Simulation summary

## HfSi₂Ta₃ [Fmm2]
r2SCAN with the coupling to phonons results
Sommerfeld coefficient γ in r2SCAN: 10.68 mJ/(mol K²)

## Ge₂InPt₇ [I4/mmm]
r2SCAN with the coupling to phonons results
Sommerfeld coefficient γ in r2SCAN: 11.03 mJ/(mol K²)